Task: estimate the DFT-LDA result for YSc$_2$N$_3$ [P$\bar{3}$m1].
Answer: unit cell volume (Z = 1) 71.50 Å³

Q: What does r2SCAN meta-GGA give for Y$_6$Ir$_3$Co$_2$NiZn$_3$ [Imm2]?
A: The cell volume V (30 atoms) is 574.3 Å³.

Q: What does GGA-PBEsol give for MnWF6 [R-3] (remark: doubtful)?
A: The cell volume (hexagonal axes, 24 atoms) is 375.4 Å³.

Task: estimate the GGA-PBEsol result for Zr$_6$AgGa [Pm$\bar{3}$].
Answer: cell volume (8 atoms) 161.7 Å³